Computed values

According to DFT (PBEsol), a neutral O interstitial in LiLa2FeO6 in R-3 (40-atom cell, from the pure elements) (remark: not the ground state) has a defect formation enthalpy ΔH$_f$ of 1.7 eV.
At the r2SCAN+U and HSE06 level, K2UF6 in P-62m shows a ν of the strongest IR band of 158 1/cm, an integrated intensity of the strongest infrared absorption band of 715 km/mol, a summed IR intensity ΣI_IR of 2165 km/mol and a highest infrared-active longitudinal optical mode frequency of 446 1/cm.
At the r2SCAN meta-GGA level, LaCu$_3$O$_4$ (lanthanum copper oxide) in Pm-3n, no. 223 shows a crystallographic density D$_x$ of 6.89 g/cm³.
According to r2SCAN and r2SCAN+rVV10, Sr$_4$SnS$_5$ (strontium tin sulfide) in I4, no. 79 (remark: signs depend on the cell's orientation) has a Pockels tensor component r$_{33}$ (electronic part) of -1.46 pm/V, a Pockels tensor component r$_{51}$ (electronic part) of -0.51 pm/V, a Pockels tensor component r$_{13}$ (electronic part) of -0.54 pm/V and a Pockels tensor component r$_{41}$ (electronic part) of 0.00 pm/V.
According to r2SCAN meta-GGA, the Ca-Ga compound CaGa in Cmcm, no. 63 has a Ga 4s orbital occupancy per atom of 1.4, a band center ε_4s − E$_F$ of occupied Ga states of -5.97 eV, a Ga 4p orbital occupancy per atom of 2.9 and a band center ε_4p − E$_F$ of occupied Ga states of -1.68 eV.
At the r2SCAN meta-GGA level, wurtzite TlAs shows a ΔE$_f$ of 0.1 eV per atom.
According to r2SCAN meta-GGA, Sr4PdIn3 in Pmm2 has a calculated E$_{gap}$ of 0.0 eV.
According to r2SCAN meta-GGA, a (310) slab of Mg-Rh-Al compound Mg$_3$Rh$_4$Al in Im-3m, no. 229 has a γ$_{surf}$ of 2.0 J m⁻².
At the r2SCAN meta-GGA level, a (101) slab of NiGe$_2$ (nickel germanide) in Cmce, no. 64 (no spin) shows a work function of 4.7 eV.
At the r2SCAN meta-GGA level, BaMgGe (barium magnesium germanide) in P2$_1$3, no. 198 shows an energy above hull (E$_{hull}$) of 79 meV atom⁻¹, an atomisation energy per atom of 3.11 eV per atom and a crystallographic density D$_x$ of 4.05 g/cm³. As measured, BaMgGe (anti-PbFCl type, P4/nmm) has a density of 4.56 g/cm³ (from cell volume, X-ray).
At the r2SCAN meta-GGA level, V2Ga5 on AlGaN2(10-10) shows an interfacial energy of 1.90 J m⁻².
According to r2SCAN+rVV10, Y3C2 in P-3m1 (remark: the magnetic order is undecided) has a net magnetization of 0.0 μB/atom.
At the DFT (PBEsol) level, CaMgSbH in P-6m2 shows a relative permittivity ε$_r$ (electronic contribution, averaged over directions) of 11.43 and a n$_∞$ (orientational average) of 3.381.
At the r2SCAN meta-GGA level, Sr$_5$B$_3$O$_9$F in Pnma, no. 62 shows an incompressibility of 72 GPa.
According to DFT (PBEsol), the $\mathrm{Zn_{Pd}}$ defect (next to 2 Mg, 4 Mn and 6 Pd) in Mg-Mn-Pd compound MgMn$_2$Pd$_5$ in C2/m, no. 12 (1 in 20) (remark: doubtful: it relaxed to a cell whose proportions differ from the given one's by over 8%) has a D(E) averaged from about 0.4 eV below to about 0.4 eV above E$_F$ of 0.494 states/eV per atom, a spin polarisation of the electronic states near the Fermi level of 0.08 %, a net μ$_{spin}$ per cell of 0.447 μB and a maximum atom-resolved spin moment of 3.704 μB.
According to r2SCAN meta-GGA, the Ti-V-Mo-Co compound TiVMoCo in F-43m, no. 216 has a colour parameter L* of 85, an a* coordinate in CIELAB color space of 2, a colour coordinate b* of 0.00 and a CIELAB chroma C* of 2.
At the r2SCAN meta-GGA level, the Ca-Au-Zn compound CaAuZn in Pnma, no. 62 shows a product of resistivity and electron mean free path along the least favourable axis of 17.8 ×10⁻¹⁶ Ω m².
According to revM11, B$_2$NP in P3m1, no. 156 (at 4 GPa) has a calculated E$_{gap}$ of 5.4 eV.
At the r2SCAN meta-GGA level, K$_6$Si$_2$O$_7$ in P2$_1$/c, no. 14 shows an electric field gradient V$_{zz}$ at Si of 3.98 ×10²¹ V/m² and an electric field gradient asymmetry η at the silicon nucleus of 0.04.
At the r2SCAN+D3(BJ) level, C$_{10}$H$_6$As$_4$Te$_4$ in Fmmm, no. 69 shows a calculated smallest direct gap of 0.583 eV.
According to r2SCAN+rVV10, the (20-1) surface of Ge2SbTe4 in C2/m (ending in Te over Ge) has a γ$_{surf}$ of 0.2 J m⁻².
According to r2SCAN meta-GGA, Pb4CGe3 in P3m1 has an elastic stiffness c33 of 64.42 GPa, an elastic stiffness c44 of 7.08 GPa, a Hill-averaged Poisson ratio of 0.339, a polycrystalline longitudinal sound velocity of 2.619 km s⁻¹, a speed of sound (shear waves, polycrystal) of 1.294 km s⁻¹ and an elastic-constant Debye temperature T$_D$ of 143.1 K.
At the r2SCAN meta-GGA level, the neutral $\mathrm{V_{N}}$ defect (site 3 of 8) in In$_2$GaAl$_5$N$_8$ (indium gallium aluminum nitride) in Cm, no. 8 (32-atom cell, from the pure elements) shows a defect formation enthalpy ΔH$_f$ of 4.8 eV.
According to r2SCAN+rVV10 with HSE06 band edges, the $\mathrm{Fe_{In}}$ defect in BiIn$_3$Te$_6$ (bismuth indium telluride) in P2$_1$/m, no. 11 (site 2e at 0.21 0.25 0.94, in the growth that favours it most) has an E$_{form}$ at the VBM (q = +1) of 0.49 eV, an E$_{form}$ at the VBM (q = 0) of 0.36 eV, an E$_{form}$ at the VBM (q = -1) of 0.81 eV, an E$_{form}$ at the VBM (q = -2) of 1.41 eV and an E$_{form}$ at the VBM (q = -3) of 1.95 eV.